First-principles data

| Crystal | Symmetry | Theory | Result |
|---|---|---|---|
| LiCaGa<sub>2</sub>Ge<sub>2</sub> | P-3m1, no. 164 | DFT-PBE | unit cell volume 118.9 Å³; number of formula units Z 1 |
| IrTe<sub>6</sub>I<sub>3</sub> | R-3c, no. 167 | HSE06+D3 | unit cell volume (hexagonal axes) 1903 Å³; number of atoms in the cell 60; volume per atom 31.71 Å³ |